Simulation summary

At the r²SCAN level, Fe<sub>2</sub>AlSn [P6mm, #183] shows a formation energy of -0.04 eV per atom.
According to r²SCAN, HfTi2Ni3PdAs4 [Pm] has a states at the Fermi level of 0.17 per eV per atom.
According to r2SCAN+rVV10, CrSeS [P-3m1] has a bulk over shear modulus of 1.82, a longitudinal sound speed of 3.76 km/s, a transverse sound speed of 2.12 km/s, a mean sound speed of 2.36 km/s, a Debye temperature of 265 K and a minimum lattice thermal conductivity of 0.63 W/(m K).
According to r²SCAN, ZnMoTeO6 [P21212] has a rms displacement along one axis (Te, 0 K) of 3.3 pm and a rms displacement along one axis (Te, 300 K) of 7.6 pm.
According to r2SCAN+rVV10, C<sub>24</sub>H<sub>32</sub>FeN<sub>2</sub>O<sub>10</sub> [P-1, #2] has a volume of 8.8 Å³ per atom.
At the r²SCAN level, the 99Ru Mössbauer effect in MgNiRuGa [Pmmm, #47] shows an isomer shift against Ru metal (Ru) of -0.53 mm/s, a quadrupole coupling (Ru) of 0.19 mm/s, a field gradient Vzz (Ru) of 2.49 ×10²¹ V/m² and a field gradient's asymmetry (Ru) of 0.41.
At the vdW-DF2 level, Ti<sub>2</sub>MoZn [Fm-3m, #225] shows a lowest optical phonon at the zone centre (negative if imaginary) of 159.4 cm⁻¹.
At the r2SCAN+D4 level, HfZr [R-3m, #166] shows a volume of 22.8 Å³ per atom.